Simulation summary

crystal, space group, theory, result
Ce4UN5, I4/mmm, r²SCAN, N(E_F) with SOC 0.97 per eV per atom
YIrAl4, Cmcm, r²SCAN, N(E_F) with SOC 0.28 per eV per atom; E_coh (SOC) 4.87 eV atom⁻¹
Ta3WSe2S6, Imm2, r2SCAN+rVV10, N(E_F) with SOC 0.28 per eV per atom
Ta2Cr4Zn3C3, C2/c, r²SCAN, N(E_F) with SOC 0.24 per eV per atom; E_coh (SOC) 4.89 eV atom⁻¹
CaY3Au4, R-3m, r²SCAN, N(E_F) with SOC 0.46 per eV per atom
YMg5Sn6, C2/m, r²SCAN, N(E_F) with SOC 0.38 per eV per atom
Ca2Ir12P7, P-3, r²SCAN, N(E_F) with SOC 0.48 per eV per atom; E_coh (SOC) 5.62 eV atom⁻¹
ScZr2TaO, P4/mmm, r²SCAN, N(E_F) with SOC 0.60 per eV per atom; E_coh (SOC) 6.28 eV atom⁻¹
Ce2HfTiN5, Cmc21, r²SCAN, N(E_F) with SOC 0.52 per eV per atom
Ba6As2I3Cl, C2/m, r2SCAN+rVV10, N(E_F) with SOC 0.39 per eV per atom
Ag2CdSnTe2Se2, Fmm2, r2SCAN+rVV10, N(E_F) with SOC 0.00 per eV per atom
LaPt3As, P4/nmm, r²SCAN, N(E_F) with SOC 0.37 per eV per atom
m = 8 monophosphate tungsten bronze W4O10(PO4), -, r²SCAN, N(E_F) with SOC 0.10 per eV per atom; E_coh (SOC) 6.20 eV atom⁻¹
Ba4Bi3ZnO12, Im-3m, r²SCAN, N(E_F) with SOC 0.07 per eV per atom
IrNb3S6, P6322, r²SCAN, N(E_F) with SOC 0.24 per eV per atom; E_coh (SOC) 5.43 eV atom⁻¹
Sr2Ni2Au, Immm, r²SCAN, N(E_F) with SOC 0.51 per eV per atom
Ac3SiSe2, Immm, r2SCAN+rVV10, N(E_F) with SOC 0.31 per eV per atom
BaPtZn2, R3m, r²SCAN, N(E_F) with SOC 0.55 per eV per atom
NiAu8Zn2, C2/m, r²SCAN, N(E_F) with SOC 0.38 per eV per atom
Au2In2Ga, P21/m, r²SCAN, N(E_F) with SOC 0.37 per eV per atom
Nb4AuC2As, P-6m2, r²SCAN, N(E_F) with SOC 0.35 per eV per atom
Y3Os8B6, Fmmm, r²SCAN, N(E_F) with SOC 0.57 per eV per atom; E_coh (SOC) 6.99 eV atom⁻¹
Sc5Pt4Cu, P4/mmm, r²SCAN, N(E_F) with SOC 0.50 per eV per atom; E_coh (SOC) 5.54 eV atom⁻¹
Y2Pt4Zn3Ga, P-4m2, r²SCAN, N(E_F) with SOC 0.47 per eV per atom